Computed values

[r²SCAN+rVV10 shifted to the HSE06 gap] triclinic C12H15ClN2OS in P-1: n(589 nm) at 37° from the b axis = 1.66, n(589 nm) at 35° from the a axis = 1.76, refractive index (589 nm, 27° from c) = 1.85
[r²SCAN shifted to the HSE06 gap] tetragonal Zn4AsNI2 in I-4: n(E ⊥ c) at 589 nm = 2.75, refractive index for 589 nm light polarised parallel to the c-axis = 2.61
[r²SCAN shifted to the HSE06 gap] RbNb3O6(TeO3)2 in Pbcm: refractive index at 589 nm for light polarized along a = 2.17, refractive index nb at 589 nm = 2.10, refractive index for 589 nm light polarised parallel to the c-axis = 2.21
[r²SCAN+rVV10 shifted to the HSE06 gap] Gd2SiI2 in P-3m1: n(E ⊥ c) at 589 nm = 1.76, refractive index for 589 nm light polarised parallel to the c-axis = 3.36
[r²SCAN+rVV10 shifted to the HSE06 gap] rhombohedral K5H4Br in R-3m: n(E ⊥ c) at 589 nm = 1.63, refractive index for 589 nm light polarised parallel to the c-axis = 1.64
[r²SCAN+rVV10 shifted to the HSE06 gap] triclinic lithium calcium cerium bromide Li2CaCeBr8 in P-1: n(589 nm) at 50° from the b axis = 1.96, refractive index (589 nm, 29° from c) = 2.06, n(589 nm) at 31° from the a axis = 2.11
[r²SCAN+U shifted to the HSE06 gap] monoclinic Cr(Se2O5)(HSeO3) in P21/c: refractive index nb at 589 nm = 1.86, refractive index (589 nm, 5° from c) = 1.88, 589 nm index of refraction with vibration direction approximately normal to (100) = 1.95
[r²SCAN shifted to the HSE06 gap] orthorhombic francium lithium neodymium oxide FrLiNd2O4 in Cmcm: refractive index at 589 nm for light polarized along a = 2.01, refractive index nb at 589 nm = 1.97, refractive index for 589 nm light polarised parallel to the c-axis = 2.00
[r²SCAN shifted to the HSE06 gap] monoclinic LiInGe2O6 in C2/c: n(589 nm) at 31° from the a axis = 1.79, refractive index nb at 589 nm = 1.80, refractive index (589 nm, 12° from c) = 1.81
[r²SCAN+U+rVV10 shifted to the HSE06 gap] orthorhombic rubidium iron tin chloride Rb2FeSnCl6 in Immm: refractive index at 589 nm for light polarized along a = 1.98, refractive index nb at 589 nm = 1.97, refractive index for 589 nm light polarised parallel to the c-axis = 1.96
[r²SCAN shifted to the HSE06 gap] Li4RhGeO6 in C2: refractive index nb at 589 nm = 2.58, n(589 nm) at 9° from the a axis = 1.69, refractive index at 589 nm for light polarized nearly perpendicular to the ab plane = 2.28
[r²SCAN shifted to the HSE06 gap + SOC] Tl3Mg2SnCl9 in P-3m1: n(E ⊥ c) at 589 nm = 2.03, refractive index for 589 nm light polarised parallel to the c-axis = 2.04
[r²SCAN+U shifted to the HSE06 gap] Ca4Mn3O10 in Pbca: refractive index at 589 nm for light polarized along a = 2.66, refractive index nb at 589 nm = 2.65, refractive index for 589 nm light polarised parallel to the c-axis = 2.57
[r²SCAN+U shifted to the HSE06 gap] LaTiO3 in R-3c: n(E ⊥ c) at 589 nm = 2.42, refractive index for 589 nm light polarised parallel to the c-axis = 2.56
[r²SCAN+rVV10 shifted to the HSE06 gap] C18H10CuN4O4 in P-1: n(589 nm) at 39° from the b axis = 1.61, n(589 nm) at 33° from the a axis = 1.97, refractive index (589 nm, 29° from c) = 2.08
[r²SCAN+rVV10 shifted to the HSE06 gap] rhombohedral NaNdSeS in R3m: n(E ⊥ c) at 589 nm = 2.53, refractive index for 589 nm light polarised parallel to the c-axis = 2.36